DFT results

At the hybrid DFT (HSE06) level, a Ba$_{4}$InNbO$_{8}$(010) slab (No. 65) (O termination above Ba$_{2}$O, from the bulk band edges) shows a surface electron affinity of -0.06 eV. According to hybrid DFT (HSE06), the (101) surface of ScSbTe3 (Pnma) (ending in Sb over half a plane of Te and Te, from the bulk band edges) has a surface electron affinity of 3.35 eV. According to DFT-PBEsol, a (010) film of Ge3O4 (about 12 Å thick) has an electron affinity of 4.12 eV. At the hybrid DFT (HSE06) level, a Mg$_{2}$Ni$_{3}$O$_{8}$(001) slab (No. 12) (Mg termination above 2 O, from the bulk band edges) shows a surface electron affinity of 4.80 eV. According to r²SCAN+D3(BJ), a sheet of BSe (double layer, interlayer rotation 180°, Se–Se eclipsed across the interface) has an electron affinity of 2.95 eV. At the DFT (r2SCAN) level, a Ba$_{5}$Ir$_{2}$O$_{10}$(110) slab (No. 20) (a half-occupied layer of Ba$_{4}$O$_{2}$ termination above O, from the bulk band edges) shows a surface electron affinity of 3.17 eV. According to r²SCAN+U, a GaCr(BO$_{3}$)$_{2}$(01$\bar{1}$2) slab (No. 148) (a half-occupied layer of B$_{2}$O$_{2}$ termination above 2 O, from the bulk band edges) has a surface electron affinity of 4.62 eV. At the DFT (r2SCAN) level, a stannite Cu$_{2}$CdGeSe$_{4}$(101) slab (No. 121) (a half-occupied layer of Cd termination above Se, from the bulk band edges) shows a surface electron affinity of 4.73 eV. According to r²SCAN+U, a Sr$_{2}$MnZrO$_{6}$(311) slab (No. 225) (2 O (out of SrO$_{3}$) termination above Zr, from the bulk band edges) has a surface electron affinity of 4.19 eV. According to DFT-PBEsol, a sheet of In3GaSe3S (remark: doubtful) has an electron affinity of 4.26 eV. At the hybrid DFT (HSE06) level, the (311) surface of diamond cubic Si (Fd-3m) (16.4 Å film, hydrogen-capped) shows a surface electron affinity of 3.66 eV. At the hybrid DFT (HSE06) level, the (01-11) surface of La2CF2 (P-3m1) (ending in F over La, from the bulk band edges) shows a surface electron affinity of 1.96 eV. At the r²SCAN+rVV10 level, an YSc$_{2}$In$_{3}$Se$_{6}$(001) slab (No. 12) (a half-occupied layer of In termination above 3 Se, from the bulk band edges) shows a surface electron affinity of 3.26 eV. At the DFT (r2SCAN) level, a Sr$_{4}$RhTaO$_{8}$(010) slab (No. 65) (2 O termination above 2 Sr, from the bulk band edges) shows a surface electron affinity of 0.97 eV. According to DFT (r2SCAN), a Pb$_{3}$Sn$_{2}$SeTe$_{4}$(001) slab (No. 139) (film 15.8 angstroms in thickness) has a surface electron affinity of 3.49 eV. According to hybrid DFT (HSE06), an orthorhombic FeSi$_{2}$(110) slab (Si termination above Si and Si, from the bulk band edges) has a surface electron affinity of 3.50 eV. According to r²SCAN+rVV10, a sheet of Cu$_{2}$SnCl$_{6}$ (No. 146) (1-layer-thick film) has a surface electron affinity of 4.76 eV. At the r²SCAN+rVV10 level, the (10-1) surface of Sr2SnGeTe4 (P2/m) (ending in Te over SrSn, from the bulk band edges) shows a surface electron affinity of 2.66 eV. According to DFT (r2SCAN), a CdS(010) slab (No. 59) (film 12.7 angstroms in thickness) has a surface electron affinity of 4.25 eV. When CdS (P63mc) is measured, the surface electron affinity is 4.5 eV. According to DFT-PBEsol, a sheet of MgCl$_{2}$ (biaxially strained in plane by -0.5%) has an electron affinity of 2.12 eV. According to DFT (r2SCAN), a Ba$_{3}$Hf$_{2}$TiO$_{9}$(10$\bar{1}$0) slab (No. 164) (a half-occupied layer of O termination above BaTiO, from the bulk band edges) has a surface electron affinity of 2.95 eV. At the r²SCAN+rVV10 level, an ordered Mg$_{0.75}$Cd$_{0.25}$Te(114) slab (No. 115) (Mg$_{3}$CdTe$_{4}$ termination above Mg$_{3}$CdTe$_{4}$, from the bulk band edges) shows a surface electron affinity of 3.51 eV. According to hybrid DFT (HSE06), the (130) surface of BaBiO2I (Cmcm) (ending in BaBiO2I over BaBiO2I, from the bulk band edges) has a surface electron affinity of 1.74 eV. At the DFT (r2SCAN) level, a CaAg$_{2}$TeSe$_{4}$(110) slab (No. 74) (film 5.7 angstroms in thickness) shows a surface electron affinity of 4.25 eV. According to r²SCAN+D3(BJ), a sheet of BiNO$_{4}$ (No. 39) (1-layer-thick film) has a surface electron affinity of 5.12 eV. According to hybrid DFT (HSE06), the (10-11) surface of Sr6BiAl(BO3)6 (R-3) (ending in half a plane of AlO2 over O, from the bulk band edges) has a surface electron affinity of 1.82 eV. At the hybrid DFT (HSE06) level, the (210) surface of anglesite (PbSO$_{4}$) (No. 62) (O termination above O and PbSO$_{2}$, from the bulk band edges) shows a surface electron affinity of 2.86 eV. According to DFT (r2SCAN), the (10-10) surface of Cu6GeWS8 (P63mc) (ending in half a plane of Cu4S4 over CuWS2, from the bulk band edges) has a surface electron affinity of 3.65 eV. At the HSEsol level, a sheet of GaB3N2P2 (-1% uniaxial strain in its plane, at right angles to a shortest lattice vector) (remark: doubtful) shows an electron affinity of 3.31 eV. At the hybrid DFT (HSE06) level, a Ba$_{2}$CoO$_{4}$(101) slab (No. 62) (2 O termination above Ba, from the bulk band edges) shows a surface electron affinity of 2.39 eV. At the hybrid DFT (HSE06) level, a CaSn$_{2}$F$_{6}$(011) slab (No. 2) (SnF termination above F, F and CaF, from the bulk band edges) shows a surface electron affinity of 2.57 eV. At the DFT (r2SCAN) level, the (010) surface of Sr2FeO3 (Immm) (7.6 Å film) shows a surface electron affinity of 1.67 eV.